First-principles data

| Formula | Space group | Case | Functional | Lowest optical phonon at the zone centre (negative if imaginary) [cm⁻¹] |
|---|---|---|---|---|
| trigonal AlAs3Ga2 | No. 156 | +2.4% (0001) biaxial strain | r2SCAN meta-GGA | 40.79 |
| triclinic CuInSeSiTe3 | No. 1 | - | PET-OMAD-S (machine-learned potential) | 53.51 |
| trigonal In2NiPd3 | No. 164 | using the NiCu3In2 cell parameters | PET-OMat-S (machine-learned potential) | 84.88 |
| hexagonal GaSSeTl | No. 186 | +2.4% (0001) biaxial strain | PET-MAD-S 1.6+D3(BJ) (machine-learned potential) | 18.70 |